Simulation summary

Al₂Ga [I4/mmm] | DFT (r2SCAN) | hyperbolic window width ΔE: 0.00 eV | C* (CIE L*C*h): 1 | CIE L*: 97 | CIELAB red–green component: 0.00 | b*: -1 | lowest principal plasma energy: 11.22 eV
TaSeS [P3m1] | r²SCAN+rVV10 | hyperbolic window width ΔE: 0.12 eV | C* (CIE L*C*h): 25 | CIE L*: 69 | CIELAB red–green component: 4 | b*: 24 | lowest principal plasma energy: 1.93 eV
BeReZr [Pnma] | DFT (r2SCAN) | hyperbolic window width ΔE: 0.00 eV | C* (CIE L*C*h): 4 | CIE L*: 81 | CIELAB red–green component: -2 | b*: 3 | lowest principal plasma energy: 2.34 eV
In₂PdLi [Fm3̄m] | DFT (r2SCAN) | hyperbolic window width ΔE: 0.00 eV | C* (CIE L*C*h): 8 | CIE L*: 81 | CIELAB red–green component: 0.00 | b*: -8 | lowest principal plasma energy: 7.05 eV
L12 PbPd₃ | DFT (r2SCAN) | hyperbolic window width ΔE: 0.00 eV | C* (CIE L*C*h): 3 | CIE L*: 86 | CIELAB red–green component: 0.00 | b*: 3 | lowest principal plasma energy: 1.81 eV
GaCaLi [Pnma] | DFT (r2SCAN) | hyperbolic window width ΔE: 0.00 eV | C* (CIE L*C*h): 3 | CIE L*: 82 | CIELAB red–green component: 0.00 | b*: -3 | lowest principal plasma energy: 1.81 eV
LuInSn2 [P4/mmm] | r²SCAN+rVV10 | hyperbolic window width ΔE: 0.00 eV | C* (CIE L*C*h): 2 | CIE L*: 88 | CIELAB red–green component: 0.00 | b*: 2 | lowest principal plasma energy: 7.36 eV
Ir₃LuB₂ [P6/mmm] | DFT (r2SCAN) | hyperbolic window width ΔE: 0.00 eV | C* (CIE L*C*h): 9 | CIE L*: 79 | CIELAB red–green component: -2 | b*: 8 | lowest principal plasma energy: 3.27 eV